First-principles data

r²SCAN+rVV10 predicts that a (114)-oriented MnSn₄ surface in I4/mmm, No. 139 has a work function of 4.3 eV. DFT-r2SCAN gives a (011)-oriented Ir₄GeSb₃ surface in P2₁/m, No. 11 a work function of 4.8 eV. DFT-PBEsol gives a (113)-oriented LiNiRhSb surface in P4/nmm, No. 129 (non-spin-polarized) a work function of 4.1 eV. DFT-r2SCAN predicts that the (001) surface of CV2 in Pbcn (5.0 Å film) has a work function of 3.6 eV. DFT-r2SCAN gives a (100)-oriented MgPt₅P surface in P4/mmm, No. 123 (terminated by Pt₃P over MgPt₂) a work function of 5.4 eV. LDA+SOC gives a (100)-oriented Fe₃Al₄ surface in I4/mmm, No. 139 (film 4.5 angstroms in thickness) a work function of 4.4 eV. DFT-r2SCAN gives a (100)-oriented B2 FeCo surface in Pm3̄m, No. 221 (terminated by Co over Fe) a work function of 4.0 eV. DFT-r2SCAN predicts that a (100)-oriented TiFeRhGa surface in F4̄3m, No. 216 (terminated by TiGa over FeRh) has a work function of 3.9 eV.